Within hybrid DFT (HSE06), the (11-20) face of rhombohedral Mg4Pt2PdAg intermetallic [R-3m, #166] (film 9.0 angstroms in thickness) is found to have a work function φ of 4.05 eV.
rhombohedral ScAl(BO3)2 [R-3, #148] (T = 300 K) was studied in DFT (r2SCAN), where its lattice thermal conductivity along the a axis within a single 100 nm grain equals 15 W m-1 K-1, its grain-interior phonon thermal conductivity parallel to b at 100 nm grain size equals 15 W m-1 K-1 and its grain-interior phonon thermal conductivity parallel to c at 100 nm grain size equals 12 W m-1 K-1.
monoclinic C7H6Cu2I2N2 [P21/c, #14] was studied in r²SCAN+rVV10 shifted to the HSE06 gap, where its n∞ equals 2.00, its optical dielectric constant equals 4.00, its index of refraction at 589 nm equals 2.07, its long-wavelength birefringence equals 0.184, its birefringence at 589 nm equals 0.204 and its Abbe number Vd equals 20.
Within r²SCAN+rVV10, cubic Na3Bi is found to have an occupation n_6s per Bi atom of 1.8, a band center ε_6s − E_VBM of occupied Bi states of -9.70 eV, an occupation n_6p per Bi atom of 4.7 and a band center ε_6p − E_VBM of occupied Bi states of -1.11 eV.
Within r²SCAN+rVV10, the (110) face of tetragonal GaTe (gallium telluride) [I4/mcm, #140] is found to have an E_surf of 0.27 J/m².
tetragonal Sm2NiGa9Ge2 (samarium nickel gallium germanide) [P4/nmm, #129] was studied in DFT (r2SCAN), where its resistivity–mean free path product along the worst axis equals 62.7 ×10⁻¹⁶ Ω m².
BaMnZn2GeAs [Cmcm] was studied in DFT (r2SCAN), where its bulk modulus B equals 52 GPa.
Within PBEsol+DMFT, Na on the Sr site (Na(Sr)) in rhombohedral SrIrRh2Ga4 intermetallic [R-3m, #166] (1 in every 4 substituted) is found to have a largest persistent d-electron local moment in the paramagnet of 0.039 Bohr magnetons and a maximum equal-time d-shell moment of 1.165 Bohr magnetons.
CsSc4Se4S2 [P2/m] was studied in DFT (r2SCAN), where its calculated Eg equals 0.00 eV.
Within HSE06 with spin–orbit coupling, electrons in monoclinic LaTa3O9 (lanthanum tantalum oxide) [P21/m, #11] is found to have a Seebeck coefficient (1e+18 cm⁻³ doping, 300 K) of -504 μV/K, a Seebeck coefficient (1e+19 cm⁻³ doping, 300 K) of -310 μV/K, a Seebeck coefficient (1e+20 cm⁻³ doping, 300 K) of -152 μV/K and a Seebeck coefficient (1e+21 cm⁻³ doping, 300 K) of -50 μV/K.
monoclinic CaBiCuS3 (calcium bismuth copper sulfide) [P21/m, #11] was studied in DFT (r2SCAN), where its vibrational contribution to the free energy at 50 K equals 28 meV atom⁻¹, its vibrational contribution to the free energy at 100 K equals 24 meV atom⁻¹, its vibrational contribution to the free energy at 200 K equals 2 meV atom⁻¹, its vibrational contribution to the free energy at 298 K equals -30 meV atom⁻¹, its vibrational contribution to the free energy at 600 K equals -172 meV atom⁻¹ and its vibrational contribution to the free energy at 1000 K equals -420 meV atom⁻¹.
monoclinic InBr2Cl [Cm, #8] was studied in r²SCAN+rVV10, where its energy above hull (E_hull) equals 3 meV atom⁻¹, its cohesive energy of the solid equals 2.89 eV atom⁻¹ and its D_calc equals 4.36 g/cm3.